Simulation summary

formula	symmetry	case	theory	maximum PF/τ at 300 K with a Seebeck coefficient of at least 100 μV/K in magnitude [×10¹⁰ W/(m K² s)]	maximum PF/τ at 600 K with a Seebeck coefficient of at least 100 μV/K in magnitude [×10¹⁰ W/(m K² s)]
Li3PrBi2	P-3m1	electrons	HSE06 hybrid DFT	8.6	34